Calculated properties

Q: What does PBEsol give for tetragonal AgPd2Sn (space group P4/mmm)?
A: The unit-cell volume is 65.46 Å³ and the number of atoms in the cell is 4.